First-principles data

| Formula | Symmetry | System | Theory | Remark | Result |
|---|---|---|---|---|---|
| BiSbTe3 | R3m | Te-on-Sb antisite, growth conditions giving the lowest defect formation energy | r2SCAN+rVV10 with HSE06 band edges | - | formation energy with the Fermi level at midgap 0.62 eV |
| Mg2NbN3 | C2/c | substitutional Al impurity at the Mg site | r2SCAN with HSE06 band edges | further charges may be stable | (+/0) thermodynamic transition level above the valence band edge 2.29 eV; (+/0) thermodynamic transition level below the conduction band edge 0.02 eV |
| BaCuSF (barium copper sulfur fluoride) | P4/nmm | - | r²SCAN | - | avg. on-site spring constant k of Ba 106 N/m; avg. on-site spring constant k of Cu 30 N/m; avg. on-site spring constant k of S 88 N/m; avg. on-site spring constant k of F 68 N/m |
| SrNiO3 (strontium nickelate) | P6_3mc | -2.25% biaxial strain parallel to (11-20), zero out-of-plane strain | SCAN0 | - | calculated direct band gap 4.196 eV |
| TiSiAs | P4/nmm | - | r²SCAN | - | ρλ product along the least favorable axis 43.5 ×10⁻¹⁶ Ω m² |
| Nb2Co3B2 | C2/m | - | r²SCAN | - | calculated band gap 0.00 eV |
| F-43m InP(100) on I-42d CdSnP2(100), fit 2 | - | - | r2SCAN+rVV10 with dielectric-dependent hybrid r2SCAN band edges | not checked against measurements | valence band offset ΔEv (positive if lower in CdSnP2) -0.09 eV; conduction band offset ΔEc (positive if lower in CdSnP2) 0.16 eV |
| Ag6Zn7 | R-3m | - | r²SCAN | - | ρλ product along the least favorable axis 21.0 ×10⁻¹⁶ Ω m² |